First-principles data

When orthorhombic Y6InS4 (Cmcm, No. 63) is calculated with r²SCAN, the 450 nm reflectance is 37 %, the 550 nm reflectance is 51 %, the 633 nm reflectance is 57 % and the 650 nm reflectance is 57 %. We ran r²SCAN on rhombohedral Co2AuGe4 (R-3m, No. 166) and found that its 450 nm reflectance is 51 %, its 550 nm reflectance is 50 %, its 633 nm reflectance is 52 % and its 650 nm reflectance is 53 %. When hexagonal ThHg2 (P63/mmc, No. 194) is calculated with r²SCAN, the 450 nm reflectance is 48 %, the 550 nm reflectance is 62 %, the 633 nm reflectance is 64 % and the 650 nm reflectance is 64 %. When tetragonal CaRuSi3 (I4mm, No. 107) is calculated with r²SCAN, the 450 nm reflectance is 50 %, the 550 nm reflectance is 58 %, the 633 nm reflectance is 63 % and the 650 nm reflectance is 65 %. We ran r²SCAN on tetragonal Ca2Pd3AuGa4 (P-4m2, No. 115) and found that its 450 nm reflectance is 65 %, its 550 nm reflectance is 74 %, its 633 nm reflectance is 76 % and its 650 nm reflectance is 76 %. We ran r²SCAN on orthorhombic Ba2CuSi (Amm2, No. 38) and found that its 450 nm reflectance is 45 %, its 550 nm reflectance is 44 %, its 633 nm reflectance is 44 % and its 650 nm reflectance is 45 %. When tetragonal NbV2Au2 (I4/mmm, No. 139) is calculated with r²SCAN, the 450 nm reflectance is 59 %, the 550 nm reflectance is 59 %, the 633 nm reflectance is 57 % and the 650 nm reflectance is 57 %. When rhombohedral Sc4Co2CuGa (R-3m, No. 166) is calculated with r²SCAN, the 450 nm reflectance is 41 %, the 550 nm reflectance is 46 %, the 633 nm reflectance is 48 % and the 650 nm reflectance is 47 %. We ran r²SCAN on tetragonal EuNi2B2C (I4/mmm, No. 139) and found that its 450 nm reflectance is 53 %, its 550 nm reflectance is 49 %, its 633 nm reflectance is 50 % and its 650 nm reflectance is 51 %. We ran r²SCAN on tetragonal HoRu2P2 (I4/mmm, No. 139) and found that its 450 nm reflectance is 40 %, its 550 nm reflectance is 45 %, its 633 nm reflectance is 47 % and its 650 nm reflectance is 47 %. When monoclinic Mg4IrGe (C2/c, No. 15) is calculated with r²SCAN, the 450 nm reflectance is 51 %, the 550 nm reflectance is 56 %, the 633 nm reflectance is 55 % and the 650 nm reflectance is 55 %. We ran r²SCAN on ScMgGa3 (Cmcm) and found that its 450 nm reflectance is 63 %, its 550 nm reflectance is 58 %, its 633 nm reflectance is 62 % and its 650 nm reflectance is 63 %. When tetragonal Rh2PdSb (I4/mmm, No. 139) is calculated with r²SCAN, the 450 nm reflectance is 57 %, the 550 nm reflectance is 58 %, the 633 nm reflectance is 62 % and the 650 nm reflectance is 62 %. We ran r²SCAN on tetragonal RbAlSi (P4/nmm, No. 129) and found that its 450 nm reflectance is 48 %, its 550 nm reflectance is 38 %, its 633 nm reflectance is 37 % and its 650 nm reflectance is 37 %. We ran r²SCAN on CaPd4In3 (P4/mmm) and found that its 450 nm reflectance is 45 %, its 550 nm reflectance is 52 %, its 633 nm reflectance is 50 % and its 650 nm reflectance is 51 %. When CsCl-type lanthanum arsenide is calculated with r²SCAN+rVV10, the 450 nm reflectance is 52 %, the 550 nm reflectance is 41 %, the 633 nm reflectance is 33 % and the 650 nm reflectance is 32 %. When tetragonal Ta2Nb5Mo (I4/mmm, No. 139) is calculated with r²SCAN, the 450 nm reflectance is 55 %, the 550 nm reflectance is 54 %, the 633 nm reflectance is 56 % and the 650 nm reflectance is 56 %. When orthorhombic PdInBi (Cmcm, No. 63) is calculated with r²SCAN+rVV10, the 450 nm reflectance is 62 %, the 550 nm reflectance is 64 %, the 633 nm reflectance is 66 % and the 650 nm reflectance is 66 %. We ran r²SCAN on cubic Cu5Zn8 (I-43m, No. 217) and found that its 450 nm reflectance is 66 %, its 550 nm reflectance is 65 %, its 633 nm reflectance is 72 % and its 650 nm reflectance is 73 %. We ran r²SCAN on Ca2Rh3Ir2B4 (Fmmm) and found that its 450 nm reflectance is 46 %, its 550 nm reflectance is 45 %, its 633 nm reflectance is 51 % and its 650 nm reflectance is 53 %. When monoclinic Y5GaSe5 (C2/m, No. 12) is calculated with r²SCAN+rVV10, the 450 nm reflectance is 27 %, the 550 nm reflectance is 24 %, the 633 nm reflectance is 23 % and the 650 nm reflectance is 24 %. When rhombohedral LaMgCu2 (R-3m, No. 166) is calculated with r²SCAN, the 450 nm reflectance is 48 %, the 550 nm reflectance is 57 %, the 633 nm reflectance is 60 % and the 650 nm reflectance is 60 %. We ran r²SCAN on rhombohedral Hf6NS (R-3, No. 148) and found that its 450 nm reflectance is 48 %, its 550 nm reflectance is 51 %, its 633 nm reflectance is 50 % and its 650 nm reflectance is 51 %. When tetragonal CeCoGe3 (I4mm, No. 107) is calculated with r²SCAN, the 450 nm reflectance is 50 %, the 550 nm reflectance is 57 %, the 633 nm reflectance is 54 % and the 650 nm reflectance is 54 %.